Calculated properties

optB88-vdW predicts that an isolated sheet of W2S3Se (Cm) (2 layers) has an energy of cleavage of 0.48 J/m^2.

PBEsol predicts that HfRuPdSi2 (I-4m2) has a lowest zone-centre optic mode frequency (negative when imaginary) of 94.75 1/cm, a phonon-limited basal-plane resistivity at 300 K of 28.74 micro-ohm cm, a 300 K lattice-scattering resistivity along c of 15.10 micro-ohm cm, an electron-phonon coupling constant λ of 0.440 and an electronic mean free path ℓ at 300 K of 6.261 nm.

r2SCAN gives KGaF3 (P-31m) a net spin moment of 0.00 μB per atom.

r2SCAN gives ThPtSi (P-6m2) an atomic volume of 21.3 Å³/atom.

r2SCANh predicts that Cd2TlAsTe (P3m1) has a theoretical smallest direct gap of 1.01 eV and a ρ of 6.99 g/cm³.

PET-OMat-S (machine-learned potential) predicts that AuAg2Ga (P-6m2) (remark: without LO-TO splitting) has a highest phonon wavenumber at q = 0 (without LO–TO splitting) of 175 1/cm.

PBEsol predicts that Na2Be(CN2)2 (Pn-3m) has a ΔHf of -0.45 eV atom⁻¹.

HSE06 predicts that ScGaO3 (P63/mmc) has a theoretical energy gap of 4.71 eV.

PBEsol on HSE06 bands + SOC gives GaAl2N3 (P3m1) a directionally averaged electron mobility at 300 K of 477.7 cm²/Vs, a μe,ab (300 K) of 475.4 cm²/Vs, a mobility of electrons parallel to the c axis at T = 300 K of 482.2 cm²/Vs, an average in-plane electron mobility at 300 K (strain plane) of 475.4 cm²/Vs, a mobility of electrons along the normal to the strained plane at T = 300 K of 482.2 cm²/Vs and a directionally averaged hole mobility at 300 K of 31.55 cm²/Vs.

HSE06 gives AsSeS (P3121) a theoretical smallest direct gap of 2.69 eV.

PBE+SOC predicts that rock-salt HfC has an electronic DOS in a window of about ±0.2 eV centered on the Fermi energy of 0.134 states/eV per atom.

r2SCAN predicts that Sr2HfZrO6 (I4/m) has an atomic volume of 13.8 Å³/atom.